Computed values

zinc monoselenide (ZnSe) in P3m1, +3% biaxial strain parallel to (0001), zero out-of-plane strain by DFT-PBEsol (remark: doubtful) → mean electronic relative permittivity 7.535, long-wavelength refractive index (mean over directions) 2.745; vs measured: unstrained ZnSe (F-43m): refractive index = 2.66 (at 588 nm); unstrained ZnSe (phase not stated): electronic permittivity = 5.9 (optical dielectric constant)
Cd2Mg3ZnTe6 in P1 by DFT-PBEsol → mean electronic relative permittivity 7.015, long-wavelength refractive index (mean over directions) 2.649
Rb2LuGaBr5Cl in P1 by DFT-r2SCAN → mean electronic relative permittivity 3.278, long-wavelength refractive index (mean over directions) 1.810
GaAl2BP4 in R3m, -2.4% isotropic strain within the (0001) plane by DFT-PBEsol (remark: doubtful) → mean electronic relative permittivity 9.678, long-wavelength refractive index (mean over directions) 3.111
LiAlPb2O6 in R3 by DFT-r2SCAN → mean electronic relative permittivity 5.340, long-wavelength refractive index (mean over directions) 2.311
ordered BaSn0.75Ge0.25O3 in P1 by r2SCAN+D3(BJ)-ATM → mean electronic relative permittivity 3.335, long-wavelength refractive index (mean over directions) 1.826
SrTiP2O8 in C2/m, at the lattice parameters of SrHfP2O8 by DFT-r2SCAN → mean electronic relative permittivity 3.290, long-wavelength refractive index (mean over directions) 1.814
PtSnS in Pca2_1 by DFT-PBEsol (remark: doubtful) → mean electronic relative permittivity 19.74, long-wavelength refractive index (mean over directions) 4.443
RbAuS2 in Pmmm by DFT-PBEsol (remark: doubtful) → mean electronic relative permittivity 6.087, mean lattice thermal conductivity at 300 K 2.305 W/(m K), mean lattice thermal conductivity at 300 K with a single isotope of each element 2.335 W/(m K), long-wavelength refractive index (mean over directions) 2.467
CaInAlCl2F4 in C2 by DFT-PBEsol → mean electronic relative permittivity 2.807, long-wavelength refractive index (mean over directions) 1.675
CsTlIn2I4 in P2/m, +1% uniaxial strain along [010], other dimensions held by DFT-r2SCAN → mean electronic relative permittivity 4.667, long-wavelength refractive index (mean over directions) 2.160
aluminium monoxycarbide (Al2CO) in R-3m by DFT-PBEsol (remark: doubtful) → mean electronic relative permittivity 6.073, mean lattice thermal conductivity at 300 K 15.19 W/(m K), lattice thermal conductivity across the c axis at 300 K 15.89 W/(m K), lattice thermal conductivity along the c axis at 300 K 13.80 W/(m K), mean lattice thermal conductivity at 300 K with a single isotope of each element 15.21 W/(m K), long-wavelength refractive index (mean over directions) 2.464; vs measured: Al2CO (hexagonal, P63mc): refractive index = 2.16 (at 589 nm, along c)
ordered ZnS0.2Te0.8 in Imm2 by DFT-PBEsol (remark: doubtful) → mean electronic relative permittivity 8.671, mean lattice thermal conductivity at 300 K 8.362 W/(m K), mean lattice thermal conductivity at 300 K with a single isotope of each element 8.600 W/(m K), long-wavelength refractive index (mean over directions) 2.945
RbGeSbBr6 in P312 by r2SCAN+D3(BJ)-ATM → mean electronic relative permittivity 3.803, long-wavelength refractive index (mean over directions) 1.950
ordered BeHg0.5Zn0.5Se2 in Cm by DFT-PBEsol (remark: doubtful) → mean electronic relative permittivity 7.856, long-wavelength refractive index (mean over directions) 2.803
CaZrPbO5 in P-1 by EV93 → mean electronic relative permittivity 4.944, long-wavelength refractive index (mean over directions) 2.223